We ran RPBE on the (10-12) Fe2Co3Al surface (P-3m1) (remark: on (10−12), next to Co and Fe) and found that its barrier to splitting gaseous N2 in RPBE is 1.26 eV, its transition-state energy for splitting N2 in RPBE is 1.26 eV and its energy of N2's fragments side by side in RPBE is -0.78 eV.